First-principles data

| crystal | symmetry | method | remark | result |
|---|---|---|---|---|
| cubic CrIr<sub>3</sub> | Pm-3m | DFT (PBEsol) | - | cell volume (Z = 1) 53.95 Å³ |
| orthorhombic SSc<sub>3</sub>Se<sub>2</sub> | Immm | PET-MAD-S 1.6 (machine-learned potential) | - | cell volume (12 atoms) 233.0 Å³ |
| trigonal HfSeTe | P3m1 | PBE+D3(BJ) | - | cell volume 79.39 Å³; number of atoms in the cell 3 |
| tetragonal ordered ZnSe<sub>0.5</sub>S<sub>0.25</sub>Te<sub>0.25</sub> | I-42m | SevenNet-l3i5 (machine-learned potential) | - | cell volume (16 atoms) 385.1 Å³ |
| orthorhombic Al<sub>5</sub>Cu<sub>6</sub>Ta | Cmmm | MACE-MPA-0 (machine-learned potential) | - | cell volume 329.1 Å³; number of formula units Z 2; volume per atom 13.71 Å³ |
| dehydrated K-natrolite (Al<sub>2</sub>K<sub>2</sub>O<sub>10</sub>Si<sub>3</sub>) | - | DFT (r2SCAN) | - | cell volume (136 atoms) 1994 Å³ |
| trigonal ClRhTe | P3m1 | r2SCAN+rVV10 | - | cell volume (3 atoms) 69.93 Å³ |
| SnGeO4 | Cmmm | PET-OMat-S (machine-learned potential) | - | cell volume 134.0 Å³; number of formula units Z 2 |
| tetragonal Br<sub>5</sub>Ra<sub>2</sub>Tl | I4/mcm | r2SCAN+rVV10 | - | cell volume (Z = 4) 1140 Å³ |
| rock-salt ScBi | Fm-3m | DFT (PBE) | - | cell volume (Z = 4) 222.2 Å³ |
| tetragonal ordered Ba<sub>0.25</sub>Ca<sub>0.75</sub>Au | P4/mmm | DFT (r2SCAN) | - | cell volume (8 atoms) 205.4 Å³ |
| tetragonal AuPdSi<sub>2</sub>Sr | I-4m2 | DFT (r2SCAN) | - | cell volume (10 atoms) 191.1 Å³ |
| Ba6La2Al3IrO15 | Cmc21 | DFT (r2SCAN) | - | cell volume (108 atoms) 1698 Å³ |
| rhombohedral Cu<sub>5</sub>O<sub>8</sub>Rh<sub>3</sub> | R-3m | DFT (r2SCAN) | - | cell volume (hexagonal axes) 550.6 Å³; number of atoms in the cell 48; volume per atom 11.47 Å³ |
| tetragonal CdO<sub>2</sub>Sn | P4mm | vdW-DF-cx | doubtful: it relaxed to a cell whose proportions differ from the given one's by over 8% | cell volume 67.32 Å³; number of atoms in the cell 4; volume per atom 16.83 Å³ |
| trigonal Al<sub>2</sub>CNZr<sub>4</sub> | P-3m1 | DFT (PBEsol) | - | cell volume (Z = 1) 132.3 Å³ |
| cubic La<sub>4</sub>SSe<sub>3</sub> | Pm-3m | rev-vdW-DF2 | - | cell volume 221.4 Å³; number of formula units Z 1 |
| Zr3Ti3GaBi2 | P-62m | MACE-MPA-0 (machine-learned potential) | - | cell volume 186.8 Å³; number of atoms in the cell 9; volume per atom 20.75 Å³ |
| rutile-type ruthenium dioxide | - | vdW-DF-cx | - | cell volume (Z = 2) 62.22 Å³ |
| orthorhombic O<sub>3</sub>VY | - | r2SCAN+rVV10 | - | cell volume (Z = 4) 222.6 Å³ |
| hexagonal AcCl<sub>6</sub>Y | P-6 | r2SCAN+rVV10 | - | cell volume 208.1 Å³; number of formula units Z 1; volume per atom 26.01 Å³ |
| cubic ordered Sn<sub>0.875</sub>Ge<sub>0.125</sub> | P-43m | DFT (PBEsol) | doubtful | cell volume (8 atoms) 267.7 Å³ |
| tetragonal NbO<sub>6</sub>RuSr<sub>2</sub> | P4/mbm | MACE-MPA-0 (machine-learned potential) | - | cell volume 263.2 Å³; number of atoms in the cell 20 |
| tetragonal Hf<sub>4</sub>N<sub>4</sub>O | I4/m | DFT (r2SCAN) | - | cell volume 222.5 Å³; number of atoms in the cell 18 |
| tetragonal CN<sub>2</sub>Zr<sub>6</sub> | P4<sub>2</sub>/mnm | DFT (r2SCAN) | - | cell volume 296.5 Å³; number of atoms in the cell 18 |
| rhombohedral barium chromate(V) (Ba<sub>3</sub>Cr<sub>2</sub>O<sub>8</sub>) | R-3m | r2SCAN+D3 | - | cell volume (hexagonal axes) 604.5 Å³; number of atoms in the cell 39; volume per atom 15.50 Å³ |
| monoclinic Al<sub>3</sub>MoW<sub>2</sub> | P2/m | DFT (r2SCAN) | - | cell volume (Z = 1) 92.54 Å³; volume per atom 15.42 Å³ |
| tetragonal HfN<sub>2</sub>Sr | P4/nmm | mBEEF | - | cell volume 132.1 Å³; number of formula units Z 2 |
| trigonal AuCdLaSb<sub>2</sub> | P3m1 | PET-MAD-S 1.6 (machine-learned potential) | - | cell volume (Z = 1) 148.8 Å³ |
| tetragonal lead(II) oxide (PbO) | P4<sub>2</sub>/mnm | WC | - | cell volume 142.8 Å³; number of atoms in the cell 8 |
| half-Heusler IrSnTa | - | PBE0 | - | cell volume 235.7 Å³; number of atoms in the cell 12 |
| monoclinic NpO<sub>5</sub>Se | P2<sub>1</sub>/m | MACE-MPA-0+D3(BJ) (machine-learned potential) | - | cell volume (Z = 2) 213.6 Å³ |